{"compound": "PbSiC₂", "space_group": "I4̄2d", "method": "DFT (r2SCAN)", "hydrogenic donor ionization energy ED [meV]": 24.1, "effective Bohr radius of a hydrogenic donor [Å]": 18.2, "static relative permittivity εr screening a point charge": 15.9}